Simulation summary

* Ni2W(CN)8 (I4/mcm), electrons: r2SCAN+SOC (remark: The undoped crystal's own electrons and holes change the coefficient by 10 μV/K or more up to 10¹⁸ per cm³ at 900 K, and the second set's often at heavier doping and lower temperature too. Those values hang on the gap, and on giving electrons and holes the same relaxation time. r2SCAN usually makes a gap too narrow) thermoelectric power (TEP) at 900 K with doping of 1e+18 per cubic centimetre -454 uV/K, thermoelectric power (TEP) at 900 K with doping of 1e+19 per cubic centimetre -529 uV/K, thermoelectric power (TEP) at 900 K with doping of 1e+20 per cubic centimetre -335 uV/K, thermoelectric power (TEP) at 900 K with doping of 1e+21 per cubic centimetre -140 uV/K